First-principles data

DFT (PBEsol) predicts that Ge3 Mg4 N8 Si1 (P-4) has a cell volume (16 atoms) of 183.3 Å³.
PBE+D3(BJ) predicts that demicheleite-(I) (BiSI) (Pnma) has a volume of the unit cell (Z = 4) of 358.9 Å³.
rev-vdW-DF2 gives S2 Se6 V1 Zr3 (P3m1) a unit cell volume of 276.7 Å³ and a number of formula units Z of 1.
SevenNet-0 (machine-learned potential) gives Al1 Au1 Se4 Si1 (I-4) a unit-cell volume of 349.3 Å³, a number of atoms in the cell of 14 and a volume per atom of 24.95 Å³.
PET-OMat-S+D3(BJ) (machine-learned potential) predicts that Bi2 Br1 I1 Se2 (Pm) has a volume of the unit cell of 198.2 Å³ and a number of atoms in the cell of 6.
rev-vdW-DF2 gives Al1 In1 Se3 (Cmc2<sub>1</sub>) a unit cell volume (20 atoms) of 519.9 Å³ and a volume per atom of 25.99 Å³.
r2SCAN meta-GGA predicts that C2 Na1 S2 Ta1 Zr2 (R-3m) has a unit cell volume (hexagonal axes) of 366.7 Å³ and a number of formula units Z of 3.
r²SCAN+U predicts that Ca2 Mo1 O6 Ta1 (P2<sub>1</sub>/m) has a volume of the unit cell of 245.2 Å³, a number of atoms in the cell of 20 and a volume per atom of 12.26 Å³.